At the r2SCAN+SOC level, Ba4SbP in Cmcm shows a calculated E_g of 0.00 eV.

At the PBEsol level, orthorhombic LiMgInO₃ in Imm2, no. 44 shows a calculated E_g of 2.54 eV.